First-principles data

[SCAN] LuLaF6 in #10: unit cell volume = 122.1 Å³, number of formula units Z = 1